According to HSE06 + SOC, CB electrons in MgGa2Se2S2 in No. 166 has an absolute Seebeck coefficient S(T = 600 K) at doping level N = 1e+18 cm⁻³ of -370 μV K⁻¹, an absolute Seebeck coefficient S(T = 600 K) at doping level N = 1e+19 cm⁻³ of -185 μV K⁻¹ and an absolute Seebeck coefficient S(T = 600 K) at doping level N = 1e+20 cm⁻³ of -74 μV K⁻¹.
According to r2SCAN shifted to the HSE06 gap, CaO3 in No. 41 has a refractive index na at 589 nm of 1.72, a refractive index at 589 nm for light polarized along b of 1.77 and a n (E ∥ c, λ = 589 nm) of 1.70.
At the r2SCAN level, Ti2MnRu in No. 123 shows a calculated density of 7.46 g/cc.
At the r2SCAN level, La6Ti3S14 in No. 143 shows a nearest-neighbour bond length d(Ti–S) of 2.24 angstrom and a nearest-neighbour bond length d(La–S) of 2.86 angstrom.